Simulation summary

monoclinic ThCsTe2Br (#11)
functional: r²SCAN+rVV10
average Bader volume per Cs atom: 39.7 Å3
average Bader volume per Th atom: 23.8 Å3
average Bader volume per Te atom: 50.6 Å3
average Bader volume per Br atom: 43.2 Å3